Computed values

1. AuSiAs in C2, at 600 K: r²SCAN κL along a in a single 100 nm grain 4.3 W/(m K), intragrain lattice thermal conductivity along b for a grain size of 100 nm 6.5 W/(m K), intragranular κ_lat along the c axis (grain size 100 nm) 7.2 W/(m K)
2. Y(SeO3)F in P21/c, at 300 K: r²SCAN κL along a in a single 100 nm grain 2.6 W/(m K), intragrain lattice thermal conductivity along b for a grain size of 100 nm 2.2 W/(m K), intragranular κ_lat along the c axis (grain size 100 nm) 2.1 W/(m K)
3. CaN in C2/m, T = 300 K: r²SCAN κL along a in a single 100 nm grain 3.0 W/(m K), intragrain lattice thermal conductivity along b for a grain size of 100 nm 7.4 W/(m K), intragranular κ_lat along the c axis (grain size 100 nm) 4.7 W/(m K)
4. Ca3Cr3N5 in P-1, T = 300 K: r²SCAN κL along a in a single 100 nm grain 2.5 W/(m K), intragrain lattice thermal conductivity along b for a grain size of 100 nm 2.2 W/(m K), intragranular κ_lat along the c axis (grain size 100 nm) 2.5 W/(m K)
5. Cd2SnSiAs4 in I-42m, at 300 K: r2SCAN+rVV10 κL along a in a single 100 nm grain 3.5 W/(m K), intragrain lattice thermal conductivity along b for a grain size of 100 nm 3.5 W/(m K), intragranular κ_lat along the c axis (grain size 100 nm) 1.9 W/(m K)
6. Yb2O2S in P-3m1, at 300 K: r²SCAN κL along a in a single 100 nm grain 10 W/(m K), intragrain lattice thermal conductivity along b for a grain size of 100 nm 10 W/(m K), intragranular κ_lat along the c axis (grain size 100 nm) 4.0 W/(m K)
7. ZnSeF in C2, at 300 K: r²SCAN κL along a in a single 100 nm grain 2.2 W/(m K), intragrain lattice thermal conductivity along b for a grain size of 100 nm 1.2 W/(m K), intragranular κ_lat along the c axis (grain size 100 nm) 1.8 W/(m K)
8. Cs2LiMnO4 in Cmc21, at 300 K: r2SCAN+U κL along a in a single 100 nm grain 1.2 W/(m K), intragrain lattice thermal conductivity along b for a grain size of 100 nm 0.59 W/(m K), intragranular κ_lat along the c axis (grain size 100 nm) 0.89 W/(m K)
9. LaMgCuP2 in P3m1, at 300 K: r²SCAN κL along a in a single 100 nm grain 2.1 W/(m K), intragrain lattice thermal conductivity along b for a grain size of 100 nm 2.1 W/(m K), intragranular κ_lat along the c axis (grain size 100 nm) 0.96 W/(m K)
10. TlMnCl3 in Pnma, at 300 K: r2SCAN+U+rVV10 κL along a in a single 100 nm grain 0.45 W/(m K), intragrain lattice thermal conductivity along b for a grain size of 100 nm 0.92 W/(m K), intragranular κ_lat along the c axis (grain size 100 nm) 0.45 W/(m K)
11. tellurium trioxide in C2/m, T = 300 K: r2SCAN+rVV10 κL along a in a single 100 nm grain 23 W/(m K), intragrain lattice thermal conductivity along b for a grain size of 100 nm 22 W/(m K), intragranular κ_lat along the c axis (grain size 100 nm) 4.4 W/(m K)
12. CuO in I4/m, at 600 K: r²SCAN κL along a in a single 100 nm grain 4.4 W/(m K), intragrain lattice thermal conductivity along b for a grain size of 100 nm 4.4 W/(m K), intragranular κ_lat along the c axis (grain size 100 nm) 12 W/(m K)
13. Rb2PtS2 in Immm, T = 600 K: r2SCAN+rVV10 κL along a in a single 100 nm grain 3.1 W/(m K), intragrain lattice thermal conductivity along b for a grain size of 100 nm 0.76 W/(m K), intragranular κ_lat along the c axis (grain size 100 nm) 0.79 W/(m K)
14. SrCaGa2N2 in P4mm, T = 300 K: r²SCAN (remark: metallic, and in good metals electrons carry most of the heat; the lattice part leaves out scattering by electrons, so may be too high) κL along a in a single 100 nm grain 2.5 W/(m K), intragrain lattice thermal conductivity along b for a grain size of 100 nm 2.5 W/(m K), intragranular κ_lat along the c axis (grain size 100 nm) 1.4 W/(m K)
15. Dy3CuGeS7 in P63, T = 600 K: r²SCAN κL along a in a single 100 nm grain 0.84 W/(m K), intragrain lattice thermal conductivity along b for a grain size of 100 nm 0.84 W/(m K), intragranular κ_lat along the c axis (grain size 100 nm) 0.93 W/(m K)
16. LaGa3(BO3)4 in R32, at 600 K: r²SCAN κL along a in a single 100 nm grain 2.6 W/(m K), intragrain lattice thermal conductivity along b for a grain size of 100 nm 2.6 W/(m K), intragranular κ_lat along the c axis (grain size 100 nm) 2.4 W/(m K)